* orthorhombic Cu1 Ge1 Ni3 (Cmcm): DFT (r2SCAN) ε″ (interband, 0.5 eV) 69, ε″ (interband, 0.75 eV) 41, ε″ (interband, 1 eV) 30, ε″ (interband, 1.25 eV) 25, ε″ (interband, 1.5 eV) 21, ε″ (interband, 2 eV) 16
* rhombohedral C6 Si1 Sn3 (R3m): rev-vdW-DF2 theoretical E_gap 0.00 eV